Crystal; Space group; Method; Result
ZrTaCo2; P21/m; r²SCAN; "energy above hull (E_hull) 85 meV atom⁻¹; energy of cohesion 5.95 eV per atom; Fermi-level density of states 0.69 per eV per atom; band-structure Sommerfeld coefficient γ_band 6.52 mJ/(mol K²); calculated density 10.64 g/cm^3; ΔEf with SOC -0.183 eV per atom"
V2CAs2; R-3m; r2SCAN+rVV10; "energy above hull (E_hull) 107 meV atom⁻¹; energy of cohesion 5.17 eV per atom; Fermi-level density of states 0.67 per eV per atom; band-structure Sommerfeld coefficient γ_band 7.90 mJ/(mol K²); calculated density 5.92 g/cm^3"
YScNiZn; F-43m; r²SCAN; "energy above hull (E_hull) 84 meV atom⁻¹; energy of cohesion 3.91 eV per atom; Fermi-level density of states 0.59 per eV per atom; band-structure Sommerfeld coefficient γ_band 5.56 mJ/(mol K²); calculated density 5.66 g/cm^3"
CaPdAuGa2; No. 129; r²SCAN; "energy above hull (E_hull) 22 meV atom⁻¹; energy of cohesion 3.76 eV per atom; Fermi-level density of states 0.39 per eV per atom; band-structure Sommerfeld coefficient γ_band 4.65 mJ/(mol K²); calculated density 8.30 g/cm^3; ΔEf with SOC -0.718 eV per atom"